CsKZnSn (space group P21/m) by r2SCAN -> distance to the next valence band 0.76 eV
tetragonal TlSe (space group I4/mcm) by r²SCAN0 -> formation energy -0.4 eV/atom [lab value: formation enthalpy -14.57 kcal/mol (298 K)]